DFT results

formula, symmetry, theory, result
tetragonal PaBaTl2F8, "I-4m2, #119", HSE06 hybrid DFT, largest magnitude of the magnetisation integrated over one Pa-centred atomic sphere 0.84 μ_B
rhombohedral Pa3AcO8, "R-3m, #166", HSE06 hybrid DFT, largest magnitude of the magnetisation integrated over one Pa-centred atomic sphere 0.75 μ_B
Ra4CeMn3O12, R-3m, HSE06 hybrid DFT, largest magnitude of the magnetisation integrated over one Mn-centred atomic sphere 2.62 μ_B
triclinic AgMgS2O8, "P-1, #2", HSE06 hybrid DFT, largest magnitude of the magnetisation integrated over one Ag-centred atomic sphere 0.48 μ_B
orthorhombic MnBaCsO4, "Pnma, #62", HSE06 hybrid DFT, largest magnitude of the magnetisation integrated over one Mn-centred atomic sphere 1.56 μ_B
CuPdPt2O6, Cmmm, HSE06 hybrid DFT, largest magnitude of the magnetisation integrated over one Cu-centred atomic sphere 0.78 μ_B
tetragonal ZnCuF4, "I-4, #82", HSE06 hybrid DFT, largest magnitude of the magnetisation integrated over one Cu-centred atomic sphere 0.80 μ_B
triclinic HgTlNa2F8, "P-1, #2", HSE06 hybrid DFT, largest magnitude of the magnetisation integrated over one Hg-centred atomic sphere 0.35 μ_B; largest magnitude of the magnetisation integrated over one F-centred atomic sphere 0.17 μ_B
MoN2F5, Immm, HSE06 hybrid DFT, largest magnitude of the magnetisation integrated over one Mo-centred atomic sphere 0.49 μ_B
cubic Co4Ca3P4, "I-43m, #217", HSE06 hybrid DFT, largest magnitude of the magnetisation integrated over one Co-centred atomic sphere 1.06 μ_B
rhombohedral Ti4MgTe8, "R-3m, #166", HSE06 hybrid DFT, largest magnitude of the magnetisation integrated over one Ti-centred atomic sphere 0.86 μ_B
orthorhombic MnZnCa2O5, "Cmc21, #36", HSE06 hybrid DFT, largest magnitude of the magnetisation integrated over one Mn-centred atomic sphere 2.70 μ_B